DFT results

CrVW3N5 (#160)
functional: PET-OMat-S (machine-learned potential)
remark: not the ground state
volume of the conventional unit cell (hexagonal axes): 290.6 Å³
number of formula units Z: 3
volume per atom: 9.687 Å³

Mo2SSe2Te (P3m1)
functional: rev-vdW-DF2
unit-cell volume: 129.7 Å³
number of atoms in the cell: 6

RuCo5 (P-62m)
functional: r2SCAN+rVV10
remark: doubtful
conventional cell volume (Z = 1): 67.43 Å³

Ti2Ca2SrO7 (#139)
functional: r²SCAN
unit-cell volume (Z = 2): 293.3 Å³

Al8IrTi2 (#123)
functional: PBEsol
unit cell volume (Z = 1): 174.6 Å³

Ni2Zr2Ca (#139)
functional: PBEsol
unit cell volume: 197.1 Å³
number of atoms in the cell: 10

Na4PbSb2 (R-3m)
functional: r2SCAN+rVV10
conventional cell volume (hexagonal axes): 597.4 Å³
number of atoms in the cell: 21

VTl2NaBr6 (#148)
functional: r2SCAN+U+rVV10
unit cell volume (hexagonal axes): 887.7 Å³
number of atoms in the cell: 30

Sr3Ba3As4P2 (#189)
functional: r²SCAN
volume of the unit cell (12 atoms): 393.5 Å³
volume per atom: 32.79 Å³

ScHfZr6 (P-6m2)
functional: PBEsol
unit cell volume (8 atoms): 179.0 Å³

In4NP2As (#25)
functional: r²SCAN
unit cell volume (8 atoms): 187.0 Å³

Na2CsF3 (#71)
functional: SevenNet-l3i5 (machine-learned potential)
unit cell volume: 220.0 Å³
number of formula units Z: 2

Sn4AgAu15 (#123)
functional: PBEsol
unit cell volume: 363.6 Å³
number of atoms in the cell: 20
volume per atom: 18.18 Å³

ZnSrPF (#129)
functional: r2SCAN+rVV10
volume of the unit cell (8 atoms): 143.0 Å³

ferroelectric orthorhombic HfO2
functional: PBEsol
unit cell volume (Z = 4): 132.2 Å³

L12 Pt3Ga (Pm-3m)
functional: r²SCAN
unit cell volume (4 atoms): 59.68 Å³

Mo2C (#164)
functional: r²SCAN
cell volume V: 37.46 Å³
number of formula units Z: 1
volume per atom: 12.49 Å³

In3Ga3S2Se4 (Cm)
functional: SevenNet-0+D3(BJ) (machine-learned potential)
cell volume V: 632.6 Å³
number of formula units Z: 2

Ge2ON2 (#36)
functional: r²SCAN
volume of the unit cell: 261.4 Å³
number of atoms in the cell: 20

Al2GaP3 (#44)
functional: GFN1-xTB (tight binding)
volume of the conventional unit cell: 261.0 Å³
number of atoms in the cell: 12

Na4BaAs2 (R-3m)
functional: B3PW91
unit cell volume (hexagonal axes, Z = 3): 573.9 Å³
volume per atom: 27.33 Å³

ilmenite-type LiAsO3 (R-3)
functional: r2SCAN+rVV10
unit cell volume (hexagonal axes): 280.5 Å³
number of atoms in the cell: 30
volume per atom: 9.350 Å³

Ag3AsO4 (#161)
functional: r²SCAN
unit cell volume (hexagonal axes): 696.1 Å³
number of atoms in the cell: 48

BeCN2 (#92)
functional: PBE
volume of the unit cell: 259.5 Å³
number of atoms in the cell: 16